Calculated properties

When Cu2BiInSe4 (I-42m) is calculated with MACE-MPA-0 (machine-learned potential), the cell volume V is 433.5 Å³, the number of formula units Z is 2 and the volume per atom is 27.10 Å³.
When CoGe (Pm-3m, #221) is calculated with PET-OMat-S (machine-learned potential), the cell volume V is 25.07 Å³ and the number of atoms in the cell is 2.
When BaZnSb (P3m1) is calculated with r²SCAN+rVV10, the cell volume V (Z = 1) is 91.29 Å³ and the volume per atom is 30.43 Å³.
We ran MACE-MPA-0 (machine-learned potential) on Pt2Si3 (P63/mmc, #194) and found that its cell volume V (Z = 2) is 160.4 Å³ and its volume per atom is 16.04 Å³.